Computed values

Crystal  Space group  Functional  Volume [Å³/atom]
MgV2O5  Cmcm  r2SCAN+U  13
Li4FeW2SbO12  P1  r2SCAN+U  10
Ca2CuZn3Al4  P-4m2  r2SCAN meta-GGA  19
Cs2NaRh3F12  R-3m  r2SCAN meta-GGA  16